r²SCAN+rVV10 predicts that Pt2Te2Se (space group R-3m) has a cell volume V (hexagonal axes, 30 atoms) of 683.7 Å³.
GGA-PBEsol predicts that CGe$_5$ (space group P3m1, No. 156) has a cell volume V (Z = 1) of 114.7 Å³.
DFT-LDA gives ordered InP$_{0.25}$As$_{0.5}$Sb$_{0.25}$ (space group Pmm2, No. 25) a unit cell volume (8 atoms) of 223.1 Å³ and a volume per atom of 27.89 Å³.
GGA-PBEsol gives Zr2ZnAl3 (space group R-3m) a unit cell volume (hexagonal axes, Z = 3) of 305.5 Å³ and a volume per atom of 16.97 Å³.